Computed values

Formula; Symmetry; lab value; Functional; Remark; Result
RaIrCl6; C2/c, #15; -; r2SCAN+rVV10; -; "energy above hull 0.0 meV/atom; cohesive energy 3.70 eV/atom; density 4.74 g/cm³; formation energy with spin-orbit coupling -1.570 eV/atom"
KLiCa2Cl6; R3, #146; -; r2SCAN+rVV10; -; "energy above hull 52 meV/atom; cohesive energy 4.02 eV/atom; density 2.13 g/cm³"
Sr3SeS2; Immm, #71; -; r2SCAN+rVV10; -; "energy above hull 7 meV/atom; cohesive energy 4.90 eV/atom; density 3.97 g/cm³"
Ra2PoO5; C2/c, #15; -; r²SCAN; -; "energy above hull 15 meV/atom; cohesive energy 4.34 eV/atom; density 8.52 g/cm³; formation energy with spin-orbit coupling -1.841 eV/atom"
TlPb2Ta3O10; P4/mmm, #123; -; r²SCAN; -; "energy above hull 51 meV/atom; cohesive energy 6.21 eV/atom; density 9.26 g/cm³; formation energy with spin-orbit coupling -2.401 eV/atom"
CuGa2GeO6; P1, #1; -; r²SCAN; -; "energy above hull 63 meV/atom; cohesive energy 4.73 eV/atom; density 6.34 g/cm³"
KAgMnBr6; P312, #149; -; r2SCAN+U+rVV10; -; "energy above hull 94 meV/atom; density 3.98 g/cm³"
Cs2TcBr2Cl4; C2/m; -; r2SCAN+rVV10; -; "energy above hull 30 meV/atom; cohesive energy 3.45 eV/atom; density 4.06 g/cm³"
Li5Mn3Cr2O10; P-1, #2; -; r2SCAN+U; -; "energy above hull 42 meV/atom; density 4.31 g/cm³"
SrAl2As2O7; R32, #155; -; r²SCAN; -; "energy above hull 1 meV/atom; cohesive energy 5.41 eV/atom; density 3.63 g/cm³"
BaNiNpO6; C2, #5; -; r2SCAN+U; -; "energy above hull 134 meV/atom; density 6.26 g/cm³; formation energy with spin-orbit coupling -2.447 eV/atom"
Fe4O5; Cmcm, #63; -; r2SCAN+U; -; "energy above hull 68 meV/atom; density 5.58 g/cm³"
Ce2O(CN2)2; C2/c; -; r²SCAN; -; "energy above hull 7 meV/atom; cohesive energy 6.44 eV/atom; density 5.15 g/cm³"
FrVO(PO4); P212121, #19; -; r2SCAN+U; -; "energy above hull 0.0 meV/atom; density 4.45 g/cm³; formation energy with spin-orbit coupling -2.540 eV/atom"
Fr2Hg3Cl8; Cm, #8; -; r2SCAN+rVV10; -; "energy above hull 56 meV/atom; density 5.39 g/cm³; formation energy with spin-orbit coupling -1.280 eV/atom"
V7(PO4)6; P-1; -; r2SCAN+U; -; "energy above hull 11 meV/atom; density 3.72 g/cm³"
BaSnO2; P21/c; -; r²SCAN; -; "energy above hull 89 meV/atom; cohesive energy 4.94 eV/atom; density 6.04 g/cm³; formation energy with spin-orbit coupling -2.192 eV/atom"
AgZr2F11; Ibam, #72; -; r²SCAN; -; "energy above hull 100 meV/atom; cohesive energy 4.83 eV/atom; density 3.99 g/cm³"
RbY2AgS4; Cmcm, #63; -; r2SCAN+rVV10; -; "energy above hull 22 meV/atom; cohesive energy 4.98 eV/atom; density 4.27 g/cm³"
Y5Ir2O12; C2/m, #12; -; r²SCAN; -; "energy above hull 9 meV/atom; cohesive energy 6.50 eV/atom; density 6.74 g/cm³; formation energy with spin-orbit coupling -2.889 eV/atom; cohesive energy with spin-orbit coupling 6.43 eV/atom"
TlCrVCl6; P-31c; -; r2SCAN+U+rVV10; -; "energy above hull 35 meV/atom; density 3.61 g/cm³; formation energy with spin-orbit coupling -1.398 eV/atom"
Rb2CeErSe4; P2/m, #10; -; r2SCAN+rVV10; 4f levels left out; "energy above hull 10 meV/atom; density 5.29 g/cm³; net moment without the 4f moments of Er 0.00 μB per formula unit"
Ag2FeGaO4; P-3m1, #164; -; r2SCAN+U; -; "energy above hull 2 meV/atom; density 6.89 g/cm³"
UOBr3; P42/mnm; UOBr3 (phase not stated): formation enthalpy = -947.7 kJ/mol (298 K); r2SCAN+rVV10; -; "energy above hull 6 meV/atom; cohesive energy 4.68 eV/atom; density 5.52 g/cm³; formation energy with spin-orbit coupling -2.048 eV/atom"